First-principles data

compound  symmetry  functional  result
monoclinic Sr3CaAu4As4  C2/m, monoclinic  SevenNet-l3i5 (machine-learned potential)  cell volume V 598.7 Å³; number of formula units Z 2
tetragonal CrPd3Pt12  P4/mmm, tetragonal  r2SCAN meta-GGA  cell volume V (16 atoms) 241.1 Å³